formula	symmetry	theory	colour CIELAB (L*)	colour CIELAB (a*)	colour CIELAB (b*)	colour CIELAB (C*)
ZrVMo14	Cmmm	r²SCAN	82	0.00	2	2